Calculated properties

crystal	symmetry	case	functional	remark	result
C15 ScCo$_2$	-	ferromagnetically ordered	DFT-PBEsol	-	magnetization M 0.49 μB/atom
Ba2CdBiSb	Cmc21	-	r2SCAN+rVV10 shifted to the HSE06 gap	-	n$_a$(589 nm) 4.03; RI at 589 nm (along b) 4.29; index of refraction along c at a wavelength of 589 nm 4.21
RbAlSi	P4/nmm	-	DFT-r2SCAN	-	ΔE$_f$ -0.12 eV atom⁻¹
C24H16CuF6O4	P-1	-	r2SCAN+rVV10	-	m$_h$* (14° from a) 17 m_e
BaCaCr$_2$O$_8$	P$\bar{3}$m1	-	DFT-r2SCAN	-	V$_{zz}$ at the Ba nucleus -17.2 ×10²¹ V/m²; electric field gradient asymmetry η at the barium nucleus 0.00; abs(C$_Q$) for Ba 97.9 MHz; highest zero-field quadrupole resonance frequency of the Ba nuclei 49.0 MHz; V$_{zz}$ at the Ca nucleus -3.42 ×10²¹ V/m²; electric field gradient asymmetry η at the calcium nucleus 0.00
Ca$_2$ScAgS$_4$	P2/m	-	DFT-HSE06	doubtful	conduction-band effective mass 0.56 m_e
YPd$_9$Bi$_2$	P4/mmm	-	DFT-r2SCAN	-	mean Bader effective charge Q$_B$ of Y 1.75 e; mean Bader effective charge Q$_B$ of Pd -0.34 e; mean Bader effective charge Q$_B$ of Bi 0.67 e
La$_6$IrS$_5$	C2/m	-	r2SCAN+rVV10	-	electronic DOS at the Fermi energy 0.61 per eV per atom
LaSiO$_3$F	P$\bar{6}$2c	(11$\bar{2}$1) face	DFT-r2SCAN	perhaps lowered by a distortion	γ$_{surf}$ 1.16 J m-2
Ba3In4Ge2	C2/m	-	DFT-r2SCAN	-	PDOS(E$_F$) of barium 5d orbitals per eV per atom of Ba 0.48; PDOS(E$_F$) of indium 5s orbitals per eV per atom of In 0.021; PDOS(E$_F$) of indium 5p orbitals per eV per atom of In 0.30; PDOS(E$_F$) of germanium 4s orbitals per eV per atom of Ge 0.018; PDOS(E$_F$) of germanium 4p orbitals per eV per atom of Ge 0.16
Zn$_2$TeF$_8$	C2/m	-	r2SCAN shifted to the HSE06 gap	-	energy at which direct absorption first reaches 1 per micrometre 4.52 eV; calculated offset of the absorption onset above the band gap 0.65 eV; energy at which direct absorption first reaches 10 per micrometre 4.70 eV; α$_{direct}$ at λ = 589 nm 0.00 per μm; maximum theoretical PV efficiency for a 0.5-micrometer-thick absorber (direct absorption only) 0.0 %
PbAs2O4	P21/c	at 600 K	DFT-r2SCAN	-	size of cubic forces relative to harmonic forces in per cent for classical thermal motion 23; percentage of the inverse lifetime of heat-carrying phonons due to four-phonon collisions 26; tunnelling contribution as a percentage of thermal conductivity 44